{"compound": "Ir₂MnCa₂", "space_group": "C2/c, #15", "method": "r2SCAN", "resistivity–mean free path product along the worst axis [×10⁻¹⁶ Ω m²]": 121, "transport spin polarization [%]": 13}
{"compound": "AlSc₂FeO₆", "space_group": "P31m, #157", "method": "r2SCAN+U", "average volume per atom [Å^3/atom]": 11}
{"compound": "InGaCl6", "space_group": "C2", "method": "HSE06+BSE", "binding energy E_b of the lowest-energy direct exciton [eV]": 1.585, "first bright exciton energy E_X [eV]": 4.208, "onset of the high-absorption region (α ≥ 10/μm) [eV]": 4.097, "reflectance (589 nm) [%]": 10.35, "real part of the complex refractive index at 589 nm": 1.948}
{"compound": "Sc4Fe3Al16", "space_group": "P4/mmm", "method": "r2SCAN", "DOS(E_F) [per eV per atom]": 0.36}
{"compound": "BeCaGe", "space_group": "P6₃/mmc, #194", "method": "PBEsol", "shear modulus [GPa]": 53, "modulus of elasticity [GPa]": 124}
{"compound": "CaPd3Ti4O12", "space_group": "Im-3", "system": "holes", "method": "r2SCAN + spin-orbit coupling", "remark": "The undoped crystal's own electrons and holes change the coefficient by 10 μV/K or more up to 10¹⁹ per cm³ at 600 K and up to 10²⁰ at 900 K, and the second set's often at heavier doping and lower temperature too. Those values, of which some even have their sign reversed, hang on the gap, and on giving electrons and holes the same relaxation time. r2SCAN usually makes a gap too narrow. HSE06 gives these bands a gap of 2.12 eV; The holes are so heavy that they may hop rather than move in bands, which the calculation assumes", "S at carrier concentration 1e+18 cm⁻³ and T = 600 K [μV/K]": 1, "S at carrier concentration 1e+19 cm⁻³ and T = 600 K [μV/K]": 613, "S at carrier concentration 1e+20 cm⁻³ and T = 600 K [μV/K]": 438, "S at carrier concentration 1e+21 cm⁻³ and T = 600 K [μV/K]": 242}
{"compound": "Ti6RhP2", "space_group": "P-62m", "method": "r2SCAN", "Im ε_inter at ħω = 0.5 eV": 76, "Im ε_inter at ħω = 0.75 eV": 43, "Im ε_inter at ħω = 1 eV": 35, "Im ε_inter at ħω = 1.25 eV": 38, "Im ε_inter at ħω = 1.5 eV": 38, "Im ε_inter at ħω = 2 eV": 25}
{"compound": "Sn₂RbCsO₃", "space_group": "R3̄m, #166", "system": "-2.4% biaxial strain in the (10-10) plane", "method": "PBEsol", "average volume per atom [Å^3/atom]": 23}
{"compound": "ordered Mg₀.₅Zn₀.₅Te", "space_group": "Pmn2₁, #31", "method": "r2SCAN and r2SCAN+rVV10", "remark": "signs depend on the cell's orientation", "linear electro-optic coefficient r13 [pm/V]": 2.95, "linear electro-optic coefficient r51 [pm/V]": 2.76, "linear electro-optic coefficient r23 [pm/V]": -2.59, "linear electro-optic coefficient r42 [pm/V]": -2.52, "linear electro-optic coefficient r33 [pm/V]": 0.10}
{"compound": "NdTl₂KBr₆", "space_group": "R3, #146", "method": "r2SCAN+rVV10", "formation energy per atom [eV per atom]": -1.6}
{"compound": "ordered Ga₀.₇₅Al₀.₂₅P₀.₇₅As₀.₂₅", "space_group": "Amm2, #38", "method": "SevenNet-0 (machine-learned potential)", "average volume per atom [Å^3/atom]": 22}
{"compound": "LaZnSi", "space_group": "P63/mmc", "method": "r2SCAN", "average volume per atom [Å^3/atom]": 23}